| Formula | Symmetry | Theory | Result |
|---|---|---|---|
| stannite-type Cu₂HgSnS₄ | - | BEEF-vdW | conventional cell volume 361.0 Å³; number of formula units Z 2; volume per atom 22.56 Å³ |
| CrTe₂I | C2/m, monoclinic | r2SCAN+rVV10 | conventional cell volume (16 atoms) 500.5 Å³ |
| Sn5S6 | C2/m | r2SCAN | conventional cell volume (Z = 2) 546.7 Å³ |
| Al₄PAs₂Sb | P4̄2m, tetragonal | PET-OMat-S (machine-learned potential) | conventional cell volume 195.2 Å³; number of formula units Z 1 |
| Pd₂AuSn | P4/mmm, tetragonal | r2SCAN | conventional cell volume (Z = 1) 67.53 Å³ |
| Lu₆MnSb₂ | P6̄2m, hexagonal | r2SCAN | conventional cell volume (9 atoms) 230.3 Å³; volume per atom 25.59 Å³ |
| ilmenite-type ZnSnO₃ | - | r2SCAN | conventional cell volume (hexagonal axes, 30 atoms) 341.9 Å³ |
| RuCoAl₂ | Cmmm, orthorhombic | MACE-MPA-0 (machine-learned potential) | conventional cell volume 203.2 Å³; number of formula units Z 4 |
| Cd₃N₂ | C2/m, monoclinic | r2SCAN | conventional cell volume (Z = 6) 459.1 Å³ |
| C₄H₁₅B₁₁Br₆Si | P1̄, triclinic | r2SCAN+rVV10 | conventional cell volume 973.4 Å³; number of atoms in the cell 74 |
| TaNb₂N₃ | Immm, orthorhombic | MACE-MPA-0 (machine-learned potential) | conventional cell volume (Z = 2) 134.3 Å³ |
| Zr3Ti3AgIn | R3 | SevenNet-l3i5 (machine-learned potential) | conventional cell volume (hexagonal axes) 479.1 Å³; number of formula units Z 3 |
| BaGd₂S₃ | C2/m, monoclinic | HSE06 | conventional cell volume 295.7 Å³; number of formula units Z 2; volume per atom 24.64 Å³ |
| rock-salt ScN | Fm3̄m, cubic | vdW-DF-cx | conventional cell volume (8 atoms) 90.17 Å³ |
| Co₂MnSn | Fm3̄m, cubic | PET-OMat-S (machine-learned potential) | conventional cell volume 214.7 Å³; number of formula units Z 4 |
| Cu₂SnWO₆ | R3̄, rhombohedral | PBEsol | conventional cell volume (hexagonal axes) 328.4 Å³; number of atoms in the cell 30 |